Compound & Symmetry & Functional & Calculated energy band gap [eV] \\
\hline
K4BeP2 & R-3m & GLLB-SC & 3.62 \\